Calculated properties

| Formula | Symmetry | Theory | Result |
|---|---|---|---|
| C₁₃H₂₀N₂O (prilocaine) | P-1, No. 2 | r2SCAN+rVV10 | electron effective mass mn* (density of states) 12 mₑ; effective density of states in the conduction band at 300 K 1e+21 cm⁻³; spacing of the two lowest CBs 0.01 eV; hole effective mass mp* 7.4 mₑ; valence-band density-of-states effective mass 6.2 mₑ; effective DOS Nv (T = 300 K) 3.9e+20 cm⁻³ |
| BiMgO3 | R-3 | r²SCAN | electron effective mass mn* (density of states) 1.7 mₑ; effective density of states in the conduction band at 300 K 5.3e+19 cm⁻³; spacing of the two lowest CBs 3.34 eV; hole effective mass mp* 2.2 mₑ; valence-band density-of-states effective mass 7.7 mₑ; effective DOS Nv (T = 300 K) 5.3e+20 cm⁻³ |
| CsBS3O11 | P21/c | r²SCAN | electron effective mass mn* (density of states) 0.77 mₑ; effective density of states in the conduction band at 300 K 1.7e+19 cm⁻³; spacing of the two lowest CBs 0.40 eV; valence-band density-of-states effective mass 24 mₑ; effective DOS Nv (T = 300 K) 3e+21 cm⁻³; energy offset between the first and second valence bands 0.00 eV |
| CrVW₂O₈ | Cmmm, No. 65 | r2SCAN+U | electron effective mass mn* (density of states) 1.4 mₑ; effective density of states in the conduction band at 300 K 4.4e+19 cm⁻³; gap to the next-higher conduction band in the same spin channel 0.60 eV; separation between Ec↑ and Ec↓ 1.05 eV; hole effective mass mp* 1.5 mₑ; valence-band density-of-states effective mass 1.1 mₑ |
| PbMnInCl5 | C2/c | r2SCAN+U+rVV10 | electron effective mass mn* (density of states) 1.8 mₑ; effective density of states in the conduction band at 300 K 6.2e+19 cm⁻³; gap to the next-higher conduction band in the same spin channel 0.14 eV; hole effective mass mp* 9.7 mₑ; valence-band density-of-states effective mass 8.6 mₑ; effective DOS Nv (T = 300 K) 6.3e+20 cm⁻³ |
| Rb3CoO4 | Imm2 | r2SCAN+U | electron effective mass mn* (density of states) 7.0 mₑ; effective density of states in the conduction band at 300 K 4.6e+20 cm⁻³; spacing of the two lowest CBs 0.16 eV; hole effective mass mp* 5.4 mₑ; valence-band density-of-states effective mass 5.4 mₑ; effective DOS Nv (T = 300 K) 3.1e+20 cm⁻³ |
| RbPbTaO₄ | P2₁/m, No. 11 | r²SCAN | electron effective mass mn* (density of states) 3.6 mₑ; effective density of states in the conduction band at 300 K 1.7e+20 cm⁻³; spacing of the two lowest CBs 0.32 eV; hole effective mass mp* 4.0 mₑ; valence-band density-of-states effective mass 6.4 mₑ; effective DOS Nv (T = 300 K) 4.1e+20 cm⁻³ |
| Al₂Si₂O₇ | C2/m, No. 12 | r²SCAN | electron effective mass mn* (density of states) 0.43 mₑ; effective density of states in the conduction band at 300 K 7e+18 cm⁻³; spacing of the two lowest CBs 3.70 eV; hole effective mass mp* 4.3 mₑ; valence-band density-of-states effective mass 9.1 mₑ; effective DOS Nv (T = 300 K) 6.8e+20 cm⁻³ |
| Sr₂ErBiO₆ | P2₁/c, No. 14 | r²SCAN | electron effective mass mn* (density of states) 0.67 mₑ; effective density of states in the conduction band at 300 K 1.4e+19 cm⁻³; spacing of the two lowest CBs 0.00 eV |
| BaCaNiF₇ | P2₁/c, No. 14 | r2SCAN+U | electron effective mass mn* (density of states) 12 mₑ; effective density of states in the conduction band at 300 K 1e+21 cm⁻³; gap to the next-higher conduction band in the same spin channel 0.01 eV; hole effective mass mp* 26 mₑ; valence-band density-of-states effective mass 18 mₑ; effective DOS Nv (T = 300 K) 1.9e+21 cm⁻³ |
| Cs₅RuO₄F₂ | Amm2, No. 38 | r2SCAN+rVV10 | electron effective mass mn* (density of states) 12 mₑ; effective density of states in the conduction band at 300 K 9.8e+20 cm⁻³; gap to the next-higher conduction band in the same spin channel 0.79 eV; separation between Ec↑ and Ec↓ 0.49 eV; hole effective mass mp* 13 mₑ; valence-band density-of-states effective mass 8.6 mₑ |
| Rb₂WF₇ | C2/c, No. 15 | r2SCAN+U | electron effective mass mn* (density of states) 17 mₑ; effective density of states in the conduction band at 300 K 1.8e+21 cm⁻³; gap to the next-higher conduction band in the same spin channel 0.00 eV; separation between Ec↑ and Ec↓ 0.54 eV; valence-band density-of-states effective mass 14 mₑ; effective DOS Nv (T = 300 K) 1.3e+21 cm⁻³ |
| Cs₂NbBr₆ | Fm-3m, No. 225 | r2SCAN+rVV10 | electron effective mass mn* (density of states) 3.1 mₑ; effective density of states in the conduction band at 300 K 1.4e+20 cm⁻³; gap to the next-higher conduction band in the same spin channel 0.00 eV; separation between Ec↑ and Ec↓ 0.47 eV; hole effective mass mp* 6.1 mₑ; valence-band density-of-states effective mass 8.2 mₑ |
| TiFeCoAl | F-43m, No. 216 | r²SCAN | electron effective mass mn* (density of states) 6.4 mₑ; effective density of states in the conduction band at 300 K 4e+20 cm⁻³; spacing of the two lowest CBs 0.00 eV; hole effective mass mp* 0.50 mₑ; valence-band density-of-states effective mass 1.3 mₑ; effective DOS Nv (T = 300 K) 3.7e+19 cm⁻³ |
| Cs₂NaNpBr₆ | Fm-3m, No. 225 | r2SCAN+rVV10 | electron effective mass mn* (density of states) 21 mₑ; effective density of states in the conduction band at 300 K 2.4e+21 cm⁻³; gap to the next-higher conduction band in the same spin channel 0.00 eV; separation between Ec↑ and Ec↓ 0.83 eV; hole effective mass mp* 9.7 mₑ; valence-band density-of-states effective mass 12 mₑ |
| NaGdBr₄ | P-1, No. 2 | r2SCAN+rVV10 | electron effective mass mn* (density of states) 40 mₑ; effective density of states in the conduction band at 300 K 6.4e+21 cm⁻³; gap to the next-higher conduction band in the same spin channel 0.00 eV; separation between Ec↑ and Ec↓ 0.74 eV; hole effective mass mp* 2.3 mₑ; valence-band density-of-states effective mass 2.0 mₑ |